Calculated properties

| Formula | Symmetry | System | Theory | Result |
|---|---|---|---|---|
| BaNiSn$_{3}$ | I4mm | -2% biaxial strain in the (001) plane | HSE06 | lowest ω$_{opt}$(Γ) (< 0 if imaginary) 75.40 cm-1 |
| TaNbSn | I4mm | - | PBEsol | lowest ω$_{opt}$(Γ) (< 0 if imaginary) 152.5 cm-1; basal-plane resistivity due to electron-phonon scattering at 300 K 23.98 μΩ cm; phonon resistivity ρ$_{ph}$ parallel to c at T = 300 K 18.59 μΩ cm; e-ph coupling constant 0.307; mean free path of electrons at 300 K 7.818 nm |
| RhCuAl$_{6}$ | Fm$\bar{3}$m | - | HSE03 | lowest ω$_{opt}$(Γ) (< 0 if imaginary) 74.19 cm-1 |
| ScZrN | P3m1 | - | PBEsol | lowest ω$_{opt}$(Γ) (< 0 if imaginary) 191.8 cm-1; basal-plane resistivity due to electron-phonon scattering at 300 K 33.16 μΩ cm; phonon resistivity ρ$_{ph}$ parallel to c at T = 300 K 53.64 μΩ cm; e-ph coupling constant 0.261; mean free path of electrons at 300 K 5.674 nm |
| BiGa$_{2}$Al$_{3}$As$_{6}$ | P3m1 | - | LDA | lowest ω$_{opt}$(Γ) (< 0 if imaginary) -25.16 cm-1 |
| Ca$_{2}$Rh$_{3}$In | R$\bar{3}$m | - | PBEsol | lowest ω$_{opt}$(Γ) (< 0 if imaginary) 71.59 cm-1 |
| ordered CdS$_{0.8}$Te$_{0.2}$ | R3m | - | r2SCAN | lowest ω$_{opt}$(Γ) (< 0 if imaginary) 22.46 cm-1; orientation-averaged phonon thermal conductivity at 300 K 4.274 W/(m·K); κ$_{L}$ (⊥ c, 300 K) 5.082 W/(m·K); average lattice thermal conductivity of the isotopically pure crystal at 300 K 4.386 W/(m·K) |
| ordered InP$_{0.8}$Sb$_{0.2}$ | Imm2 | - | PBEsol | lowest ω$_{opt}$(Γ) (< 0 if imaginary) 39.25 cm-1 |
| ordered Cd$_{0.5}$Mg$_{0.5}$Se$_{0.25}$Te$_{0.75}$ | R3m | - | r2SCAN | lowest ω$_{opt}$(Γ) (< 0 if imaginary) 27.39 cm-1; orientation-averaged phonon thermal conductivity at 300 K 5.280 W/(m·K); κ$_{L}$ (⊥ c, 300 K) 5.891 W/(m·K); average lattice thermal conductivity of the isotopically pure crystal at 300 K 5.422 W/(m·K) |
| YZrF$_{6}$ | Fm$\bar{3}$m | +1.5% uniaxial strain along [110], other dimensions held | HSE06 | lowest ω$_{opt}$(Γ) (< 0 if imaginary) -272.6 cm-1 |
| BiSbTe$_{3}$ | P2/m | at 1 GPa | rVV10 | lowest ω$_{opt}$(Γ) (< 0 if imaginary) 36.08 cm-1 |
| MgSc2ZrO | P4/mmm | - | PBEsol | lowest ω$_{opt}$(Γ) (< 0 if imaginary) 192.1 cm-1; basal-plane resistivity due to electron-phonon scattering at 300 K 26.45 μΩ cm; phonon resistivity ρ$_{ph}$ parallel to c at T = 300 K 23.70 μΩ cm; e-ph coupling constant 0.317; mean free path of electrons at 300 K 6.852 nm |